| Compound | Space group | Method | Result |
|---|---|---|---|
| ThMnCoSi2 | I4/mmm | r²SCAN | volume of the conventional unit cell 335.6 Å³; number of atoms in the cell 20 |
| Al4Cu2NiPt | Pmmm, orthorhombic | PET-OMat-S (machine-learned potential) | volume of the conventional unit cell 106.8 Å³; number of formula units Z 1 |